formula  symmetry  system  method  remark  work function φ [eV]
ordered Ga₀.₅Al₀.₅Sb  R3m  (112̄0) facet, 6.5 Å film  PBE+D3  -  4.8
Zr₂Hf  C2/m  (101̄) facet  r2SCAN meta-GGA  -  3.5
PtTaS₄  -  sheet, +1.5% biaxial strain in its plane  RPBE+SOC  -  5.2
WTiCP  R3m  (112̄0) facet, 9.4 Å film  DFT (PBE)  -  4.0
CoCuSi4  R-3m  (11-20) surface, 7.7 Å film  DFT (PBE)  -  4.6
InAcSi  I4₁md  (110) facet  r2SCAN meta-GGA  -  3.4
ordered Ta₀.₅Nb₀.₅WS₄  -  neutral Ta_{W} in a sheet, 36-atom cell  DFT (PBE)  -  5.9
NbS₂  -  sheet  r2SCAN meta-GGA  -  6.2
TlLa₂  P6₃/mmc  (112̄0) facet  DFT (PBE)  -  3.3
MoNbSe₂Te₂  -  sheet, -3% biaxial strain in its plane  DFT (PBE)  doubtful  5.0
CaMgSi  -  (11-20) film, about 9 Å thick (on the ordered crystal's own axes), with Sc for the outermost Mg  DFT (PBE)  -  3.4
ordered PtSn₀.₅Si₀.₅  Pmn2₁  (100) facet, 3.6 Å film  DFT (PBEsol)  -  4.4
LaMg2Ge2  P4/mmm  (110) surface  r2SCAN meta-GGA  -  3.7
AlLaGe  I4₁md  (110) facet  DFT (PBE)  -  3.5
LaSn  Cmcm  (131) surface  DFT (PBE)  -  3.1
Ir₄K₃Ge₄  I4̄3m  (110) facet  r2SCAN+rVV10  -  2.5